DFT results

Within GGA-PBEsol, rock-salt cadmium oxide is found to have a shear modulus (Hill average) of 48.27 GPa, a Young's modulus (Hill average) of 130.4 GPa, an elastic constant C11 of 214.4 GPa, an elastic constant C12 of 111.6 GPa, an elastic constant C44 of 46.26 GPa and a Poisson's ratio (Hill average) of 0.351.